Simulation summary

r2SCAN gives WFeB (space group Pnma) a second-order elastic constant C44 of 221 GPa, a second-order elastic constant C55 of 167 GPa and a second-order elastic constant C66 of 253 GPa.

r2SCAN predicts that Lu2Au (space group Pnma) has a second-order elastic constant C44 of 43.7 GPa, a second-order elastic constant C55 of 20.2 GPa and a second-order elastic constant C66 of 44.4 GPa.

r²SCAN+rVV10 gives AuTa2F12 (gold tantalum fluoride) (space group P-1) a second-order elastic constant C44 of 11.4 GPa, a second-order elastic constant C55 of 16.0 GPa, a second-order elastic constant C66 of 3.1 GPa, a second-order elastic constant C14 of -1.5 GPa, a second-order elastic constant C15 of -2.7 GPa and a second-order elastic constant C16 of -1.0 GPa.

r2SCAN predicts that the Sc-Zr-Ir compound ScZr2Ir3 (space group P4/mmm) has a second-order elastic constant C11 of 239 GPa, a second-order elastic constant C12 of 206 GPa, a second-order elastic constant C13 of 126 GPa, a second-order elastic constant C33 of 313 GPa, a second-order elastic constant C44 of 61.5 GPa and a second-order elastic constant C66 of 69.6 GPa.

r2SCAN gives the Y-Sc-Ni compound YSc2Ni2 (space group Cmc21) a second-order elastic constant C44 of 21.7 GPa, a second-order elastic constant C55 of 26.8 GPa and a second-order elastic constant C66 of 32.1 GPa.

r2SCAN predicts that LaYInGa (space group P4mm) has a second-order elastic constant C11 of 76.3 GPa, a second-order elastic constant C12 of 49.3 GPa, a second-order elastic constant C13 of 50.3 GPa, a second-order elastic constant C33 of 78.8 GPa, a second-order elastic constant C44 of 43.7 GPa and a second-order elastic constant C66 of 47.7 GPa.

r²SCAN+rVV10 predicts that C9H5N3S (space group P-1) has a second-order elastic constant C45 of 3.5 GPa, a second-order elastic constant C46 of 3.1 GPa and a second-order elastic constant C56 of 2.5 GPa.

r²SCAN+rVV10 predicts that Ti3Te2 (space group I4/mmm) has a second-order elastic constant C11 of 154 GPa, a second-order elastic constant C12 of 63.0 GPa, a second-order elastic constant C13 of 9.7 GPa, a second-order elastic constant C33 of 54.6 GPa, a second-order elastic constant C44 of 16.5 GPa and a second-order elastic constant C66 of 73.0 GPa.

r²SCAN+rVV10 and r²SCAN gives AgMgGaTe3 (space group Cm) a second-order elastic constant C44 of 17.4 GPa, a second-order elastic constant C55 of 16.3 GPa, a second-order elastic constant C66 of 9.2 GPa, a second-order elastic constant C15 of -2.6 GPa, a second-order elastic constant C25 of -4.9 GPa and a second-order elastic constant C35 of 5.5 GPa.

r2SCAN gives Nd4Rh4Ge3 (space group C2/c) a second-order elastic constant C11 of 163 GPa, a second-order elastic constant C12 of 81.0 GPa, a second-order elastic constant C13 of 85.5 GPa, a second-order elastic constant C22 of 148 GPa, a second-order elastic constant C23 of 85.3 GPa and a second-order elastic constant C33 of 148 GPa.

r²SCAN+rVV10 predicts that Cs2UO2Cl4 (space group C2/m) has a second-order elastic constant C46 of -2.4 GPa.

r2SCAN predicts that MgHfZr6 (space group P4/mmm) has a second-order elastic constant C11 of 117 GPa, a second-order elastic constant C12 of 76.2 GPa, a second-order elastic constant C13 of 67.3 GPa, a second-order elastic constant C33 of 118 GPa, a second-order elastic constant C44 of 51.6 GPa and a second-order elastic constant C66 of 63.3 GPa.

r2SCAN predicts that the Ca-La-Ir compound Ca3LaIr (space group C2/m) has a second-order elastic constant C11 of 55.4 GPa, a second-order elastic constant C12 of 14.3 GPa, a second-order elastic constant C13 of 21.0 GPa, a second-order elastic constant C22 of 47.8 GPa, a second-order elastic constant C23 of 17.2 GPa and a second-order elastic constant C33 of 48.3 GPa.

r2SCAN predicts that the V-Al compound V11Al (space group Immm) has a second-order elastic constant C11 of 186 GPa, a second-order elastic constant C12 of 121 GPa, a second-order elastic constant C13 of 116 GPa, a second-order elastic constant C22 of 220 GPa, a second-order elastic constant C23 of 98.8 GPa and a second-order elastic constant C33 of 204 GPa.

r2SCAN predicts that TiPtCuAl (space group F-43m) has a second-order elastic constant C11 of 197 GPa, a second-order elastic constant C12 of 171 GPa and a second-order elastic constant C44 of 101 GPa.

r²SCAN+rVV10 predicts that the Sr-Zn compound SrZn (space group R-3m) has a second-order elastic constant C11 of 44.5 GPa, a second-order elastic constant C12 of 20.6 GPa, a second-order elastic constant C13 of 12.9 GPa, a second-order elastic constant C33 of 23.5 GPa, a second-order elastic constant C44 of 6.4 GPa and a second-order elastic constant C14 of 3.3 GPa.

r2SCAN gives Zn2SeS (space group P3m1) a second-order elastic constant C11 of 116 GPa, a second-order elastic constant C12 of 52.9 GPa, a second-order elastic constant C13 of 40.3 GPa, a second-order elastic constant C33 of 139 GPa, a second-order elastic constant C44 of 26.8 GPa and a second-order elastic constant C14 of -0.8 GPa.

r²SCAN+U predicts that CaMnF5 (space group C2/c) has a second-order elastic constant C46 of -6.8 GPa.

r2SCAN predicts that Sc6BiAs2P3 (space group C2/m) has a second-order elastic constant C11 of 190 GPa, a second-order elastic constant C12 of 39.7 GPa, a second-order elastic constant C13 of 40.5 GPa, a second-order elastic constant C22 of 161 GPa, a second-order elastic constant C23 of 71.8 GPa and a second-order elastic constant C33 of 161 GPa.

r2SCAN predicts that Zr5Si3N (space group P63/mcm) has a second-order elastic constant C11 of 321 GPa, a second-order elastic constant C12 of 90.8 GPa, a second-order elastic constant C13 of 79.4 GPa, a second-order elastic constant C33 of 283 GPa and a second-order elastic constant C44 of 103 GPa.

r²SCAN+rVV10 predicts that Ge4Te9 (space group Pca21) has a second-order elastic constant C44 of 6.1 GPa, a second-order elastic constant C55 of 5.8 GPa and a second-order elastic constant C66 of 12.0 GPa.

r²SCAN+U gives Na2CrCl4 (space group P21/c) a second-order elastic constant C46 of 2.5 GPa.

r2SCAN predicts that Sc2Rh5P2 (scandium rhodium phosphide) (space group P4/mmm) has a second-order elastic constant C11 of 302 GPa, a second-order elastic constant C12 of 122 GPa, a second-order elastic constant C13 of 140 GPa, a second-order elastic constant C33 of 287 GPa, a second-order elastic constant C44 of 96.7 GPa and a second-order elastic constant C66 of 108 GPa.

r2SCAN gives Nd2Te4O11 (space group C2/c) a second-order elastic constant C46 of -9.7 GPa.